[r2SCAN+rVV10 with independent particles and HSE06's gap, where absorption reaches 1 per μm] CsCl-type caesium iodide (space group Pm-3m, no. 221), at the r2SCAN+rVV10 geometry (remark: by direct transitions alone, 0.09 eV above the indirect gap): calculated optical gap = 5.06 eV; vs expt.: band gap = 6.2 eV